Simulation summary

We ran PBEsol on PdV2O6 in C2/m and found that its mean distance from the Pd site to its 4 nearest neighbours is 1.936 Å.

When SnUK2Se4 in P2/m, no. 10 is calculated with r2SCAN+rVV10, the formation energy is -1.32 eV/atom.